Computed values

We ran GGA-PBE on Fe3MgB2 (P6422, no. 181) and found that its unit cell volume is 186.3 Å³ and its number of formula units Z is 3. When L12 PtNi3 is calculated with DFT-LDA, the unit cell volume (Z = 1) is 45.17 Å³. We ran GGA-PBEsol on LaErAg2Si2 (P-3m1) and found that its cell volume V is 127.6 Å³ and its number of atoms in the cell is 6. When juangodoyite Na2Cu(CO3)2 (P21/c) is calculated with r²SCAN+U, the volume of the conventional unit cell (Z = 2) is 253.4 Å³ and the volume per atom is 11.52 Å³.